- NiRhIrPt intermetallic (space group No. 99): r2SCAN E_above_hull 35 meV atom⁻¹, E_coh 5.77 eV atom⁻¹, total density of states (TDOS) at E_F 0.92 per eV per atom, γ_band 8.68 mJ/(mol K²), theoretical density 16.9 g/cm³, ΔE_f with SOC -0.047 eV atom⁻¹
- Zr2CuAl3 (space group R-3m): r2SCAN E_above_hull 0.0 meV atom⁻¹, E_coh 4.91 eV atom⁻¹, total density of states (TDOS) at E_F 0.52 per eV per atom, γ_band 7.38 mJ/(mol K²), theoretical density 5.35 g/cm³